Simulation summary

crystal; symmetry; case; functional; remark; result
BaCuAg; I-4m2; -; r²SCAN; -; "5d-projected local density of states at the Fermi level per eV per barium atom 0.73; 3d-projected local density of states at the Fermi level per eV per copper atom 0.064; 4d-projected local density of states at the Fermi level per eV per silver atom 0.029"
D024 ZrPd3; P63/mmc; -; r²SCAN; -; "vibrational Helmholtz energy A_vib at 50 K 27 meV atom⁻¹; vibrational Helmholtz energy A_vib at 100 K 23 meV atom⁻¹; vibrational Helmholtz energy A_vib at 200 K 3 meV atom⁻¹; vibrational Helmholtz energy A_vib at 298 K -29 meV atom⁻¹; vibrational Helmholtz energy A_vib at 600 K -168 meV atom⁻¹; vibrational Helmholtz energy A_vib at 1000 K -414 meV atom⁻¹"
C6H8N2O2; No. 14; +1% (010) biaxial strain; HSE06+D3; -; "maximum distance from O to its first-shell neighbors 1.286 Å; strain along the (010) plane normal -0.343 %"
junction between lead hafnate and Ba0.5Sr0.5Sn0.5Ti0.5O3 on a (001) PbHfO3 substrate; -; -; a dielectric-dependent hybrid with spin–orbit coupling; -; "valence band offset ΔE_v (positive if lower in Ba0.5Sr0.5Sn0.5Ti0.5O3) 0.857 eV; calculated E_g(PbHfO3) 3.484 eV; calculated E_g(Ba0.5Sr0.5Sn0.5Ti0.5O3) 4.789 eV"
ordered Rb0.5K0.5NaO; No. 164; -; r²SCAN; -; volume per atom 18 Å³/atom
NaMg4Bi3; R-3m; -; r2SCAN+rVV10; -; energy separation between the two highest valence bands 0.00 eV
CaHfPd2; No. 123; -; r²SCAN; -; "modulus of rigidity 35.8 GPa; E-modulus 94.6 GPa; lateral contraction ratio ν 0.32; theoretical density 8.85 g/cm3; hydrostatic bulk modulus 87.3 GPa; universal anisotropy factor A_U 0.24"
YTeO3(NO3); No. 64; electron transport; r2SCAN with spin–orbit coupling; The electrons are so heavy that they may hop rather than move in bands, which the calculation assumes; "absolute Seebeck coefficient S(T = 300 K) at doping level N = 1e+18 cm⁻³ -742 uV/K; absolute Seebeck coefficient S(T = 300 K) at doping level N = 1e+19 cm⁻³ -544 uV/K; absolute Seebeck coefficient S(T = 300 K) at doping level N = 1e+20 cm⁻³ -347 uV/K; absolute Seebeck coefficient S(T = 300 K) at doping level N = 1e+21 cm⁻³ -156 uV/K"
BaMg2InGe; No. 107; -; r²SCAN; -; "EFG V_zz (Ba) 5.00 ×10²¹ V/m²; EFG asymmetry parameter η at the Ba site 0.00; magnitude of C_Q(Ba) 28.5 MHz; max. NQR freq. (Ba) 14.3 MHz; EFG V_zz (Mg) -0.64 ×10²¹ V/m²; EFG asymmetry parameter η at the Mg site 0.79"
CuMnCr4Se8; No. 216; -; r²SCAN; -; "modulus of rigidity 27.2 GPa; E-modulus 72.9 GPa; lateral contraction ratio ν 0.34; theoretical density 5.48 g/cm3; hydrostatic bulk modulus 76.4 GPa; universal anisotropy factor A_U 0.04"
Sr2PtZn; No. 160; -; r2SCAN+rVV10+SOC; -; ΔH_f -0.6 eV atom⁻¹
Ag2GeO3; Cmc21; -; r2SCAN with spin–orbit coupling; The undoped crystal's own electrons and holes change the coefficient by 10 μV/K or more up to 10¹⁸ per cm³ at 300 K, up to 10²⁰ at 600 K and up to 10²⁰ at 900 K, and the second set's often at heavier doping and lower temperature too. Those values, of which some even have their sign reversed, hang on the gap, and on giving electrons and holes the same relaxation time. r2SCAN usually makes a gap too narrow. HSE06 gives these bands a gap of 1.18 eV; "intrinsic charge-carrier density (n_i, 300 K) 2.8e+17 cm⁻³; intrinsic charge-carrier density (n_i, 600 K) 8.1e+18 cm⁻³; intrinsic charge-carrier density (n_i, 900 K) 3.3e+19 cm⁻³"
Tl5NpS5; No. 2; -; r2SCAN+rVV10; -; "formation energy relative to the convex hull 110 meV atom⁻¹; E_coh 3.65 eV atom⁻¹; theoretical density 7.62 g/cm3; heat of formation with spin-orbit effects included -0.680 eV atom⁻¹"
NbMnNi6; P4/mmm; -; r²SCAN; -; "11 component of the elastic stiffness tensor in Voigt notation 292 GPa; 12 component of the elastic stiffness tensor in Voigt notation 160 GPa; 13 component of the elastic stiffness tensor in Voigt notation 162 GPa; 33 component of the elastic stiffness tensor in Voigt notation 288 GPa; 44 component of the elastic stiffness tensor in Voigt notation 132 GPa; 66 component of the elastic stiffness tensor in Voigt notation 128 GPa"
NbAs; P63/mmc; -; r²SCAN; -; DOS(E_F) 0.45 per eV per atom
La2RuZn4; No. 129; -; r²SCAN; -; "modulus of rigidity 38.7 GPa; E-modulus 101 GPa; lateral contraction ratio ν 0.30; theoretical density 7.63 g/cm3; hydrostatic bulk modulus 84.5 GPa; universal anisotropy factor A_U 0.19"